[r2SCAN+rVV10] tetragonal Sc2NiAl4Si2 (I4/mmm): magnetic moment = 0.00 μB per formula unit
[r2SCAN meta-GGA] monoclinic MgTa3H4 (C2/m): total magnetic moment = 0.00 μB per formula unit
[DFT (PBE)] Sm2NbN3 (P-3m1) (remark: 4f moments left out): magnetic moment per formula unit = 0.00 μB
[r2SCAN+rVV10] Hf3RhIr2Bi3 (P3m1): magnetic moment per formula unit = 0.00 μB
[HSE06 hybrid DFT] rhombohedral CrSb3Se8 (R-3m) (remark: another spin order may be lower): magnetic moment per formula unit = 2.70 μB
[HSE06 hybrid DFT] orthorhombic Li2AuCl3 (C222): net moment = 0.00 μB/formula unit
[r2SCAN meta-GGA] tetragonal Ni2Pd3Cu2Au (P4mm): net magnetic moment = 0.00 μB/formula unit
[r2SCAN+rVV10] MgCdPo2 (R3m): magnetic moment = 0.00 μB per formula unit
[DFT (PBEsol)] CoRhF6 (R-3): net moment = 4.0 μB/formula unit
[r2SCAN meta-GGA] tetragonal LiVTaO4 (P4322): magnetic moment per formula unit = 0.00 μB
[HSEsol] orthorhombic K2PdP2 (Cmcm): net moment per formula unit = 0.00 μB
[r2SCAN meta-GGA] monoclinic Sr18NiTi8O36 (C2/m): total magnetic moment = 0.00 μB per formula unit
[r2SCAN meta-GGA] tetragonal La5Ag (P4/mmm): magnetic moment per formula unit = 0.00 μB
[r2SCAN meta-GGA] tetragonal Fe5Co2B2 (I41/amd): magnetic moment = 16.69 μB/formula unit
[r2SCAN+rVV10] orthorhombic YAlSe2S (Pnma): total magnetic moment per formula unit = 0.00 μB
[r2SCAN meta-GGA] Hf5Al4 (P63/mcm) (remark: the magnetic order is undecided): magnetic moment = 0.00 μB per formula unit